ZrPt5Ga2 [I4/mmm] by DFT (r2SCAN) => cell volume V (16 atoms) 247.4 Å³
monoclinic ZrKNO₅ [C2/c] by optPBE-vdW => cell volume V (32 atoms) 409.2 Å³
fluorite-type Ga₂Pt [Fm-3m] by DFT (PBEsol) => cell volume V 207.5 Å³, number of atoms in the cell 12
Fe2As [P4/nmm] by r²SCAN+rVV10 => cell volume V (6 atoms) 82.68 Å³, volume per atom 13.78 Å³
hexagonal Ge₃Sn₃N₈ [P-6] by DFT (PBE) => cell volume V 206.0 Å³, number of formula units Z 1
tetragonal Ni₂PrSb₂ [I4/mmm] by PET-OMat-S (machine-learned potential) (remark: not the ground state) => cell volume V 205.2 Å³, number of formula units Z 2, volume per atom 20.52 Å³
cubic RuTaWV [F-43m] by PET-OMAD-S (machine-learned potential) => cell volume V 237.4 Å³, number of formula units Z 4
monoclinic InCdLiSe₃ [Cm] by DFT (r2SCAN) => cell volume V (Z = 2) 325.1 Å³
cubic Pt₆GdLiO₈ [Pm-3] by PBE+U => cell volume V 199.2 Å³, number of atoms in the cell 16, volume per atom 12.45 Å³
trigonal CsTaP₂O₈ [P-3] by r²SCAN+rVV10 => cell volume V 193.4 Å³, number of atoms in the cell 12
tetragonal Zn₂AuMgGe [I4mm] by DFT (PBEsol) => cell volume V (10 atoms) 174.4 Å³
orthorhombic copper antimony disulphide [Amm2] by DFT (PBEsol) => cell volume V (8 atoms) 147.7 Å³